Q: What does PBEsol+SOC give for tetragonal SnSrP in P4/nmm, no. 129?
A: The superconducting temperature at other mu star (0.10) is 0.80 K and the superconducting temperature at other mu star (0.16) is 0.20 K.

Q: What does r²SCAN give for monoclinic RhNiB(10-1) surface in C2/m, no. 12 (spin-restricted)?
A: The work function is 5.21 eV.

Task: estimate the HSE result for a Be_Ga-Zn_Ga pair in monoclinic Ga2O3 (remark: the host may rearrange around Be_Ga–Zn_Ga(+2)).
Answer: binding energy (positive if they attract) (Be_Ga(+1) + Zn_Ga(+1) → Be_Ga–Zn_Ga(+2)) 0.50 eV

Task: estimate the r²SCAN result for tetragonal Ga2Ta3 in P4/mbm, no. 127.
Answer: resistivity times mean free path along worst axis 28.0 ×10⁻¹⁶ Ω m²

Q: What does r2SCAN+rVV10 give for monoclinic HgNO2 in P21/c, no. 14?
A: The electron density of states mass is 2.3 m_e, the effective density of conduction states at 300 K is 8.7e+19 per cm³, the distance to the next conduction band is 0.12 eV, the hole mass is 1.2 m_e, the hole density of states mass is 1.8 m_e and the effective density of valence states at 300 K is 6.1e+19 per cm³.

Q: What does r²SCAN give for Ta2MnRu5B2 in P4/mbm?
A: The formation energy is -0.51 eV/atom.

Task: estimate the r2SCAN+rVV10 result for KAuBr2 in R-3m.
Answer: electron mass (in the ab plane) 0.88 m_e and electron mass (along c) 0.32 m_e

Q: What does r²SCAN give for orthorhombic GaPd3Ba2 in Cmcm, no. 63?
A: The interband ε2 (0.5 eV) is 21, the interband ε2 (0.75 eV) is 22, the interband ε2 (1 eV) is 22, the interband ε2 (1.25 eV) is 20, the interband ε2 (1.5 eV) is 15 and the interband ε2 (2 eV) is 15.